1. Sc₄GeTe₂S (P2/m): r2SCAN incompressibility 77 GPa
2. α-Mg: rev-vdW-DF2 incompressibility 35 GPa [experiment: bulk modulus = 35 GPa (hcp, 298 K)]
3. NaSr₆Ni₃O₁₂ (R32): r2SCAN incompressibility 117 GPa
4. Mg₂PtGe (P6₃/mmc): r2SCAN incompressibility 99 GPa
5. Lu₃InN₂ (P6₃/mmc): r2SCAN+rVV10 incompressibility 125 GPa
6. Hf4Pt4ZnHg3 (P-1): MACE-MPA-0 (machine-learned potential) (remark: doubtful: it relaxed to a cell whose proportions differ from the given one's by over 8%) incompressibility 120 GPa
7. CsPdCl3 (Ibam): r2SCAN+rVV10 incompressibility 17 GPa
8. Sc₄Au₂O (I4/mmm): r2SCAN incompressibility 110 GPa
9. phenakite-type LiGaGeO₄: r2SCAN incompressibility 91 GPa
10. TiWCAs (P-6m2): PBEsol incompressibility 223 GPa
11. RbAu (Pm3̄m): r2SCAN incompressibility 16 GPa
12. Sr₂ZnO₂I₂ (C2/m): MACE-MPA-0 (machine-learned potential) incompressibility 40 GPa
13. Lu₃AlO₆ (R3̄): r2SCAN incompressibility 177 GPa
14. Ba₂Pd₄InGa₃ (P4̄m2): r2SCAN incompressibility 73 GPa
15. Ag₆GeO₄(SO₄) (I4₁/amd): r2SCAN incompressibility 80 GPa
16. Sc2SeS (P63/mmc): r2SCAN incompressibility 99 GPa
17. Zr₂Sn₃S₁₀ (P3̄m1): HSE06+D3(BJ) incompressibility 44 GPa
18. Ti₂NiPt (P4mm): PET-OMat-S (machine-learned potential) incompressibility 143 GPa
19. BaMg2Zr2O7 (I4/mmm): r2SCAN incompressibility 157 GPa
20. La₂VO₅ (Pnma): r2SCAN+U incompressibility 117 GPa
21. Ca2ScTaO6 (P21/c): r2SCAN incompressibility 169 GPa
22. Fe₂IrGa (P4/mmm): r2SCAN incompressibility 205 GPa
23. Er8CoGa3 (P63mc): r2SCAN incompressibility 64 GPa
24. YMn₂Ge₂ (I4/mmm): r2SCAN incompressibility 85 GPa